First-principles data

- Rb2CmF6 (P-62m, hexagonal): r2SCAN meta-GGA energy above hull 31 meV/atom, cohesive energy 4.48 eV/atom, density 5.97 g/cm³, net moment 6 μB per formula unit, formation energy with spin-orbit coupling -3.342 eV/atom
- Li(N2H4)(BH4) (Cc, monoclinic): r²SCAN+rVV10 energy above hull 166 meV/atom, cohesive energy 3.30 eV/atom, density 0.96 g/cm³
- BaPdRhO6 (barium palladium rhodium oxide) (P312, trigonal): r2SCAN meta-GGA energy above hull 95 meV/atom, cohesive energy 4.33 eV/atom, density 5.44 g/cm³
- C6H7N3O2 (P21/c): r²SCAN+rVV10 energy above hull 319 meV/atom, cohesive energy 4.75 eV/atom, density 1.60 g/cm³
- KLiPaS3 (P21/m): r²SCAN+rVV10 energy above hull 33 meV/atom, cohesive energy 4.85 eV/atom, density 4.02 g/cm³, formation energy with spin-orbit coupling -1.738 eV/atom
- Cs2CaPuI6 (cesium calcium plutonium iodide) (Fm-3m, cubic): r²SCAN+U energy above hull 24 meV/atom, density 4.41 g/cm³
- C18H9N5 (P-1, triclinic): r²SCAN+rVV10 energy above hull 274 meV/atom, cohesive energy 5.61 eV/atom, density 1.51 g/cm³
- Co2VS3 (cobalt vanadium sulfide) (P21/m, monoclinic): r²SCAN+rVV10 energy above hull 139 meV/atom, cohesive energy 4.67 eV/atom, density 4.34 g/cm³
- YBiHgO4 (yttrium bismuth mercury oxide) (C2/m, monoclinic): r2SCAN meta-GGA energy above hull 39 meV/atom, cohesive energy 4.54 eV/atom, density 8.48 g/cm³, formation energy with spin-orbit coupling -1.869 eV/atom
- BaMoF7 (barium molybdenum fluoride) (P21/m, monoclinic): r²SCAN+U energy above hull 0.0 meV/atom, density 4.71 g/cm³
- SrTa2V2O11 (strontium tantalum vanadium oxide) (Cm, monoclinic): r2SCAN meta-GGA energy above hull 0.0 meV/atom, cohesive energy 6.61 eV/atom, density 5.09 g/cm³, formation energy with spin-orbit coupling -2.968 eV/atom
- Cs4As3 (cesium arsenide) (Cmcm, orthorhombic): r²SCAN+rVV10 energy above hull 9 meV/atom, cohesive energy 2.36 eV/atom, density 4.49 g/cm³
- FeRuO4 (iron ruthenium oxide) (P21/c, monoclinic): r²SCAN+U energy above hull 0.0 meV/atom, density 5.81 g/cm³
- Ba3Mn2O8 (R-3m): r²SCAN+U energy above hull 0.0 meV/atom, density 5.33 g/cm³; vs expt.: density 5.25 g/cm³
- SrMg14MnO16 (strontium magnesium manganese oxide) (Pmmm, orthorhombic): r²SCAN+U energy above hull 111 meV/atom, density 3.81 g/cm³
- Bi4Mn3ScO12 (bismuth manganese scandium oxide) (C2, monoclinic): r²SCAN+U energy above hull 29 meV/atom, density 8.04 g/cm³, formation energy with spin-orbit coupling -1.828 eV/atom